First-principles data

r2SCAN meta-GGA run on MgAg4Ga4 (space group C2/m) finished: field gradient Vzz (Mg) = 0.85 ×10²¹ V/m², field gradient's asymmetry (Mg) = 0.05, quadrupole coupling size (Mg) = 4.09 MHz, highest NQR line (Mg) = 1.23 MHz
r2SCAN meta-GGA run on Y4CuC2S (space group P-6m2) finished: reflectance (450 nm) = 50 %, reflectance (550 nm) = 48 %, reflectance (633 nm) = 42 %, reflectance (650 nm) = 41 %
HSE06 hybrid DFT run on EuC2O2N2 (space group R3c) finished: calculated least direct gap = 2.17 eV
r2SCAN meta-GGA run on LaNb7O12 (space group P21/c) finished: energy of formation = -2.80 eV/atom
r2SCAN shifted to the HSE06 gap run on FeGeOTe (space group P212121) finished: calculated onset above band gap = 0.05 eV, onset of direct absorption at 10 per μm = 0.90 eV, direct absorption at 589 nm = 51 per μm, efficiency of an ideal solar cell 0.5 μm thick by direct absorption = 1.1 %
r2SCAN + SOC run on ZnPd2PtO6 (space group Cmmm), n-type carriers (remark: The undoped crystal's own electrons and holes change the coefficient by 10 μV/K or more up to 10²⁰ per cm³ at 300 K, up to 10²¹ at 600 K and up to 10²¹ at 900 K, and the second set's often at heavier doping and lower temperature too. Those values, of which some even have their sign reversed, hang on the overlap, and on giving electrons and holes the same relaxation time. r2SCAN can close a real gap) finished: Seebeck coefficient at 900 K (doping 1e+18 per cm³) = 69 μV/K, Seebeck coefficient at 900 K (doping 1e+19 per cm³) = 68 μV/K, Seebeck coefficient at 900 K (doping 1e+20 per cm³) = 59 μV/K, Seebeck coefficient at 900 K (doping 1e+21 per cm³) = -38 μV/K
r2SCAN meta-GGA run on Y3TaO7 (space group P-1) finished: rms displacement at 298 K (O, a) = 0.077 Å, rms displacement at 298 K (O, b) = 0.090 Å, rms displacement at 298 K (O, c) = 0.087 Å
r2SCAN meta-GGA run on Y2PdPtAl4 (space group Amm2) finished: elastic constant (C11) = 156 GPa, elastic constant (C12) = 98.0 GPa, elastic constant (C13) = 42.5 GPa, elastic constant (C22) = 197 GPa, elastic constant (C23) = 72.5 GPa, elastic constant (C33) = 146 GPa
r2SCAN+rVV10 run on CdZnTe2(001) [zincblende (100)] on Mg3P2(100) finished: work of separation = 0.795 J/m², shortest distance across = 2.31 Å, interface dipole = 1.08 eV
r2SCAN meta-GGA run on Y6As2P3S (space group C2/m) finished: quadrupole coupling size (S) = 1.32 MHz, highest NQR line (S) = 0.700 MHz
r2SCAN+rVV10 run on Cs3Al2P3 (space group P21/m) finished: bulk over shear modulus = 1.63, longitudinal sound speed = 3.61 km/s, transverse sound speed = 2.10 km/s, mean sound speed = 2.33 km/s, Debye temperature = 225 K, minimum lattice thermal conductivity = 0.46 W/(m K)
GGA-PBEsol run on Fr2Rb6TeSe3 (space group Fmm2) finished: volume = 46.2 Å³/atom
r2SCAN meta-GGA run on Na2CuV2O4F6·2H2O (space group P21/c) finished: calculated band gap = 1.29 eV
r2SCAN+D4 run on HfCu (space group P4/nmm) finished: shear modulus = 59 GPa, Young's modulus = 156 GPa
PET-OMat-S (machine-learned potential) run on titanium(IV) nitride (Ti3N4) (space group Pnma) finished: energy of formation = -1.39 eV/atom
HSE06 hybrid DFT run on baddeleyite (zirconium dioxide), Ge(Zr)-N(O) pair (remark: the host may rearrange around Ge_Zr–N_O(+7); Ge_Zr–N_O(+7) may not be converged; Ge_Zr–N_O(+5) has rearranged away from the named sites) finished: transition level above valence band (+7/+5) = 0.40 eV, transition level below conduction band (+7/+5) = 4.81 eV
r2SCAN meta-GGA run on CuIrO2 (space group P63/mmc) finished: density = 9.78 g/cm³, cohesive energy = 4.74 eV/atom
PBEsol+DMFT run on PtRhCuAl3 (space group I4/mmm) finished: largest lasting moment of a d shell in the paramagnet = 0.075 μB, largest instantaneous moment of a d shell = 1.093 μB, mass enhancement of the quasiparticles = 1.051
r2SCAN+rVV10 run on Mg2SnSe4 (space group Cmmm) finished: density = 4.92 g/cm³, energy above competing phases = 4 meV/atom, cohesive energy = 3.57 eV/atom
r2SCAN+U run on rubidium tetrafluoroferrate(III) (RbFeF4) (space group P4/mmm) finished: net moment = 0.00 μB/atom
r2SCAN meta-GGA run on chalcopyrite zinc silicon arsenide (space group I-42d) finished: elastic constant (C11) = 123 GPa, elastic constant (C12) = 52.2 GPa, elastic constant (C13) = 56.0 GPa, elastic constant (C33) = 119 GPa, elastic constant (C44) = 63.5 GPa, elastic constant (C66) = 60.9 GPa
r2SCAN with HSE06 band edges run on ruthenium diselenide (RuSe2) (space group Pa-3), N(Se) (remark: further charges may be stable) finished: transition level above valence band (+3/+2) = 0.53 eV, transition level below conduction band (+3/+2) = 0.73 eV, transition level above valence band (+2/+1) = 0.75 eV, transition level below conduction band (+2/+1) = 0.51 eV, transition level above valence band (+1/-1) = 1.05 eV, transition level below conduction band (+1/-1) = 0.21 eV
r2SCAN+rVV10 with HSE06 band edges run on trigonal Pr2O3(0001)/SrSb2O6(11-20) heterojunction (remark: 4f levels left out) finished: valence offset (film less substrate) = 0.79 eV, conduction offset (film less substrate) = 1.13 eV
r2SCAN+rVV10 run on Rb3PrAc2Se6 (space group C2/m) finished: field gradient Vzz (Ac) = 10.3 ×10²¹ V/m², field gradient's asymmetry (Ac) = 0.18